DFT results

According to HSE, C26H18Cl6FeN10S2 (No. 2) has a calculated least direct gap of 2.59 eV and a calculated band gap with spin-orbit coupling of 2.58 eV.
According to r²SCAN+rVV10, Ra2Te3 (No. 2) has a hole mass (at 24° from the normal to the bc plane) of 0.60 m_e, a hole mass (at 6° from b) of 0.69 m_e and a hole mass (at 18° from the normal to the ab plane) of 0.94 m_e.
According to r²SCAN, Ca3Pt2Si4 (C2/m) has an absorption of a small sphere in water (400 to 700 nm) of 19 μm²/μm³ and an absorption of a small sphere in water (700 to 1350 nm) of 7.1 μm²/μm³.
According to r²SCAN, RbCo4Te4 (C2/m) has a density of 5.92 g/cm³, an energy above competing phases of 118 meV/atom, a cohesive energy of 3.39 eV/atom and a states at Fermi level of 0.10 per eV per atom.
At the r²SCAN level, double perovskite UZnBa2O6 shows an elastic constant (C11) of 172 GPa, an elastic constant (C12) of 97.8 GPa and an elastic constant (C44) of 62.2 GPa.
According to r²SCAN+rVV10, SnSi9 (No. 2) has a density of 2.91 g/cm³, an energy above competing phases of 50 meV/atom and a cohesive energy of 4.63 eV/atom.
According to r²SCAN, La2MgSiO6 (R-3) has an electronic permittivity of 4.36, an ionic permittivity of 20.3, a refractive index of 2.09, a birefringence of 0.017, a reflectance below the gap of 0.124 and an electronic polarisability of 14.0 Å³ per formula unit.
At the HSE06 + spin-orbit coupling level, the InP/MgSTe (Te content 18.75%) heterojunction grown on InP(110) shows a hole barrier from the first layer into the second of 0.820 eV, a calculated first layer's gap of 1.38 eV and a calculated second layer's gap of 3.04 eV.
At the r²SCAN+rVV10 level, bilayer TaOsS4 (remark: this method failed a lab check: work of separation) shows a work of separation of 0.363 J/m².
According to r²SCAN, a PdAg3F7(110) slab (No. 8) (top layer F, then Ag, F and F, from the bulk band edges) has a surface electron affinity of 5.8 eV.
At the HSE level, In2SrSe4 (No. 66) shows a calculated band gap of 2.6 eV.
According to r²SCAN and r²SCAN+rVV10, Y3NTe3 (No. 14) has an electronic permittivity of 8.32, an ionic permittivity of 9.93, a refractive index of 2.88, a birefringence of 0.162, a reflectance below the gap of 0.235 and an electronic polarisability of 33.3 Å³ per formula unit.
At the r²SCAN level, a neutral vacant Ag site in CuAgO2 (No. 194) (32-atom simulation cell, with respect to the elemental phases) shows a defect formation energy of 1.5 eV.
At the r²SCAN level, a Ti4FeS8(20-1) slab (No. 12) shows a work function of 4.7 eV.
According to HSE, NbTaMg2Ca2N6 (No. 5) ((1,1) superlattice) has a volume of 14 Å³ per atom.
At the r²SCAN level, Mn2FeGeC (C2/m) shows an electrons per atom (filled shells, Mn 3d) of 5.6, a band centre from the Fermi level (filled shells, Mn 3d) of -2.98 eV, an electrons per atom (filled shells, Fe 3d) of 6.6, a band centre from the Fermi level (filled shells, Fe 3d) of -3.06 eV, an electrons per atom (filled shells, Ge 4s) of 1.6 and a band centre from the Fermi level (filled shells, Ge 4s) of -9.46 eV.